1. Ca2Au2AsBi (space group P3m1): PET-MAD-S 1.6 (machine-learned potential) bulk modulus B 51 GPa
2. Sn3ZrS7Se (space group P3m1), +1.12% shear strain between [11-20] and [1-100]: r2SCAN+D3(BJ) mean NN distance 2.574 Å, smallest first-neighbour distance of zirconium 2.560 Å, maximum first-shell bond length around zirconium 2.572 Å